We ran DFT-r2SCAN on tetragonal FeNb2W [P4/mmm, No. 123] and found that its total spin moment per formula unit is 1.23 μB.
We ran DFT (LDA) on NbCo3Ge2 [P4/mmm] (remark: doubtful: the smearing may have much effect on the result) and found that its total spin moment per formula unit is 0.27 μB.
We ran r²SCAN+U on rhombohedral CrMoO3 [R-3, No. 148] and found that its total spin moment per formula unit is 0.00 μB.
When triclinic Ba3NNb5O14 [P1, No. 1] is calculated with r²SCANh, the total spin moment per formula unit is 0.00 μB.
When rhombohedral AsCuGeSe [R3m, No. 160] is calculated with r²SCAN+rVV10, the total spin moment per formula unit is 0.00 μB.
When orthorhombic AlSbTe [Pmc21, No. 26] is calculated with r²SCANh, the total spin moment per formula unit is 0.00 μB.
We ran r²SCAN+rVV10 on trigonal AgKO4Sc2 [P-3m1, No. 164] and found that its total spin moment per formula unit is 0.00 μB.
When orthorhombic Rh2Ti3V [Cmmm, No. 65] is calculated with DFT-r2SCAN, the total spin moment per formula unit is 0.00 μB.
When Gd3Cu2AgO6 [C2/m] is calculated with DFT-HSE06 (remark: another spin order may be lower), the total spin moment per formula unit is 21.0 μB.
We ran optB86b-vdW on tetragonal F4LiTl [I41/a, No. 88] and found that its total spin moment per formula unit is 0.00 μB.
When cubic LaO6PtSr2 [Fm-3m, No. 225] is calculated with DFT-r2SCAN, the total spin moment per formula unit is 1.0 μB.
When cubic AcGaO3 [Pm-3m, No. 221] is calculated with DFT-r2SCAN, the total spin moment per formula unit is 0.00 μB.
When orthorhombic Ag3NaO2 [Ibam, No. 72] is calculated with DFT-HSE06, the total spin moment per formula unit is 0.00 μB.
When Mn2Fe2Ge2N [C2/m] is calculated with DFT-r2SCAN (remark: another spin order may be lower), the total spin moment per formula unit is 8.20 μB.
When cubic La4N [Pm-3m, No. 221] is calculated with r²SCAN+rVV10, the total spin moment per formula unit is 0.00 μB.
We ran r²SCAN+rVV10 on Rh3Bi2S2 [C2/m] and found that its total spin moment per formula unit is 0.00 μB.
We ran DFT-r2SCAN on hexagonal CN2Nb2Sr [P63/mmc, No. 194] and found that its total spin moment per formula unit is 0.00 μB.
We ran DFT-r2SCAN on DyAuIn2 [I4/mmm] (remark: 4f moments left out) and found that its total spin moment per formula unit is 0.00 μB.
We ran r²SCAN+rVV10 on BiInTe [R-3m] and found that its total spin moment per formula unit is 0.00 μB.
We ran DFT-r2SCAN on β-As2Te3 [R-3m, No. 166] and found that its total spin moment per formula unit is 0.00 μB.
We ran r²SCAN+rVV10 on monoclinic Cl9K3Mg2Pu [C2/m, No. 12] and found that its total spin moment per formula unit is 6.0 μB.
When tetragonal Ag2CsTe2 [I4/mmm, No. 139] is calculated with DFT-r2SCAN, the total spin moment per formula unit is 0.00 μB.
When monoclinic PSe2TeTl3 [Cm, No. 8] is calculated with r²SCAN+rVV10, the total spin moment per formula unit is 0.00 μB.
When orthorhombic FeMn2PbPd2Rh2 [Pmmn, No. 59] is calculated with DFT-r2SCAN, the total spin moment per formula unit is 0.00 μB.
When trigonal Fe4HfTa [P-3m1, No. 164] is calculated with optB86b-vdW+SOC, the total spin moment per formula unit is 5.83 μB.
We ran DFT-r2SCAN on Ba2MnPb2 [Ibam] and found that its total spin moment per formula unit is 0.00 μB.
When arsenopyrite-type AsFeTe is calculated with DFT-r2SCAN, the total spin moment per formula unit is 0.00 μB.
When Ru3AuAl4 [P4/mmm] is calculated with DFT-r2SCAN, the total spin moment per formula unit is 0.00 μB.
We ran DFT-r2SCAN on orthorhombic Ni4Pt2VW2 [Immm, No. 71] and found that its total spin moment per formula unit is 0.00 μB.
When monoclinic Fe2O5Sr2 [Cc, No. 9] is calculated with DFT-r2SCAN, the total spin moment per formula unit is 0.00 μB.
When KEuAu2Al2 [Cm] is calculated with PBEsol+U (remark: another spin order may be lower), the total spin moment per formula unit is 7.1 μB.
When orthorhombic Br3CoLi [Ama2, No. 40] is calculated with r²SCAN+U+rVV10, the total spin moment per formula unit is 0.00 μB.